DFT results

delafossite ScAgO<sub>2</sub>
functional: r²SCAN
relative total energy ΔE of the chalcopyrite structure: 247 meV atom⁻¹